At the MACE-MPA-0 (machine-learned potential) level, TaNb3Se8 (P2/m) shows a volume of the unit cell of 267.4 Å³, a number of atoms in the cell of 12 and a volume per atom of 22.28 Å³.
At the PBE+U level, Ho2MnO4 (Cmce) shows a volume of the unit cell of 383.0 Å³, a number of formula units Z of 4 and a volume per atom of 13.68 Å³.